DFT results

Within r2SCAN+U, at 0 K, by one route, LiNbO3-type gallium ferrite is found to have a P_sp of 110.9 μC cm⁻².

triclinic CuI7 (P1) was studied in r2SCAN+rVV10, at 0 K, by one route, where its P_sp equals 23.0 μC cm⁻².

rhombohedral Fe3CrO4(OH)4 (R3m) was studied in r2SCAN+rVV10, at 0 K, by one route, where its P_sp equals 49.4 μC cm⁻².

Within r2SCAN+rVV10, at 0 K, by one route, tetragonal NaMgBi (P4/nmm) is found to have a P_sp of 0.0 μC cm⁻².

Within r2SCAN, at 0 K, by one route, monoclinic K2(HTeO3)2·H2O (P2_1) is found to have a P_sp of 57.2 μC cm⁻².